compound	space group	theory	result
cristobalite-type germanium dioxide	P4₁2₁2	DFT-r2SCAN	volume of the unit cell (Z = 4) 176.2 Å³
HfCr₂Ga₄	I4/mmm	DFT-r2SCAN	volume of the unit cell (Z = 2) 218.0 Å³; volume per atom 15.57 Å³
Ti₂NbTa₂C₅	R3m	DFT-PBEsol	volume of the unit cell (hexagonal axes, 30 atoms) 317.4 Å³
Ag₂CdSnS₄	Ama2	DFT-PBEsol	volume of the unit cell 762.1 Å³; number of formula units Z 4